First-principles data

Crystal & Symmetry & Theory & Unit cell volume [Å³] & Number of formula units Z \\
\hline
PbZnSeTe & Cc, No. 9 & GGA-PBEsol & 454.0 & 4 \\